DFT (r2SCAN) run on Mo6Cs2O19 (No. 225) finished: volume of the unit cell = 1848 Å³, number of formula units Z = 4
r2SCAN+U+rVV10 run on NaTl3Mn2Cl8 (P-3m1) finished: cell volume (Z = 1) = 397.3 Å³
r2SCAN+rVV10 run on In37Sc47Li6Cs6Te96 (No. 164) finished: cell volume (Z = 1) = 5860 Å³
DFT (LDA) run on ZnHfN2 (I-42d) finished: unit cell volume (Z = 4) = 207.2 Å³, volume per atom = 12.95 Å³
HISS run on Co8B3C (No. 89) (remark: doubtful: the cell isn't fully relaxed) finished: conventional cell volume (12 atoms) = 111.1 Å³
DFT (LDA) run on Al4CdP4Te (No. 160) finished: conventional cell volume (hexagonal axes, 30 atoms) = 664.3 Å³
DFT-PBEsol run on AgCu8In3 (R3m) finished: unit-cell volume (hexagonal axes) = 506.9 Å³, number of atoms in the cell = 36
PBE+D3(BJ) run on GaB3P4 (P-43m) finished: unit cell volume (Z = 1) = 108.8 Å³, volume per atom = 13.60 Å³
DFT (r2SCAN) run on OsWHf (No. 99) finished: volume of the conventional unit cell (6 atoms) = 100.3 Å³
DFT (LDA) run on Cu4SrAs2 (No. 166) finished: volume of the conventional unit cell (hexagonal axes, 21 atoms) = 331.6 Å³
DFT (LDA) run on SiSeS (I212121) finished: conventional cell volume (Z = 4) = 270.2 Å³
r2SCAN+U run on Ba6NpO8 (Fm-3m) finished: conventional cell volume (Z = 4) = 1301 Å³
r2SCAN-L run on Ti3ZrB2S2 (No. 156) finished: cell volume V = 112.9 Å³, number of formula units Z = 1
r2SCAN+rVV10 run on RbBiCl14 (P1) finished: cell volume = 460.3 Å³, number of atoms in the cell = 16
r2SCAN+U run on Mn4VO5 (I4/m) finished: volume of the unit cell (Z = 2) = 215.8 Å³
MS2 run on cotunnite-type BaH2 finished: unit cell volume = 220.3 Å³, number of atoms in the cell = 12
DFT-PBE run on TaW3 (Fm-3m) finished: unit cell volume (Z = 4) = 264.6 Å³
DFT (r2SCAN) run on HfC (No. 186) finished: conventional cell volume (8 atoms) = 125.1 Å³, volume per atom = 15.64 Å³
PET-OMat-S (machine-learned potential) run on B2 ZrCu finished: volume of the conventional unit cell (Z = 1) = 34.80 Å³, volume per atom = 17.40 Å³
DFT (r2SCAN) run on Ba2Ag4O3 (R-3m) finished: unit-cell volume (hexagonal axes) = 573.5 Å³, number of formula units Z = 3
DFT-PBEsol run on Zr2HfSi2 (No. 156) finished: unit cell volume = 211.0 Å³, number of formula units Z = 2
DFT-PBE run on Zr3HfSi3Ge (No. 6) finished: unit cell volume = 143.2 Å³, number of formula units Z = 1
WC run on PbGaPt2Ca (No. 129) finished: unit cell volume = 208.1 Å³, number of formula units Z = 2, volume per atom = 20.81 Å³
SevenNet-0 (machine-learned potential) run on GaYO3 (No. 167) finished: unit-cell volume (hexagonal axes) = 341.3 Å³, number of atoms in the cell = 30